{"compound": "R-3m KPrO2(10-14) on P2/c Lu2WO6(001)", "method": "r²SCAN+rVV10", "work of separation per unit area [J/m2]": 1.68, "minimum distance across the interface d_min [angstrom]": 1.88, "dipole potential step across the interface [eV]": -2.43}
{"compound": "barium trimolybdate(1 0 -1) slab", "space_group": "No. 14", "system": "terminated by 2 O over O, Mo, MoO, O, half a layer of O, Ba, O, Mo, 2 O, O, 2 O, O and Mo, pattern: 2 of 2 that end so", "method": "r2SCAN meta-GGA", "offset of occupied surface levels above the VB edge [eV]": 0.42, "direction-averaged surface stress (tensile positive) [N/m]": 0.3}
{"compound": "Cs1 Ir1 K2 O4", "space_group": "No. 139", "method": "r2SCAN meta-GGA", "electron effective mass in the ab plane [m_0]": 1.3, "me*[001] [m_0]": 8.8}
{"compound": "Pd1 S2 Se4 Ta2", "space_group": "No. 12", "method": "r²SCAN+rVV10", "bulk modulus K [GPa]": 44}
{"compound": "Br8 Hg2 Ir1", "space_group": "No. 12", "method": "r²SCAN+rVV10 shifted to the HSE06 gap", "refractive index in the long-wavelength limit": 2.94, "electronic part of the relative permittivity (εel)": 8.66, "refractive index at 589 nm": 2.00, "long-wavelength birefringence": 1.247, "double refraction for 589 nm light": 0.846, "energy at which direct absorption first reaches 1 per micrometre [eV]": 0.93}
{"compound": "glassy BiAlSiOx (Bi:Al:Si = 69:21:10)", "method": "r²SCAN+rVV10", "remark": "a learned potential made the glass", "harmonic vibrational heat capacity per unit mass at 500 K [J g⁻¹ K⁻¹]": 0.321, "harmonic vibrational heat capacity per unit mass at 600 K [J g⁻¹ K⁻¹]": 0.331}
{"compound": "Ca1 In1 La1 Sn1", "space_group": "No. 216", "method": "BEEF-vdW", "D(E) averaged from about 0.2 eV below to about 0.2 eV above EF [states/eV per atom]": 0.672, "mean carrier speed at the Fermi energy [10⁵ m/s]": 5.807, "VRH shear modulus G [GPa]": 16.81, "polycrystalline Young's modulus (Hill) [GPa]": 44.22, "elastic modulus C11 [GPa]": 48.65, "elastic modulus C12 [GPa]": 35.47}
{"compound": "Ag2 Np1 S6 Y2", "space_group": "No. 12", "method": "HSE06 hybrid DFT", "calculated bandgap [eV]": 2.27}